DFT results

Ge3Si (No. 11), (100) surface, 13.7 Å film, hydrogen-capped / HSE06 / distance between the film's outermost nuclei other than H: 12.48 Å / shortest distance between two atoms other than H: 2.389 Å